Calculated properties

* ZrNiAl-type LaPdSn: PET-OMat-S (machine-learned potential) cell volume (Z = 3) 219.1 Å³
* orthorhombic rubidium zinc oxide Rb2ZnO2 in Ibam: r2SCAN cell volume 376.4 Å³, number of formula units Z 4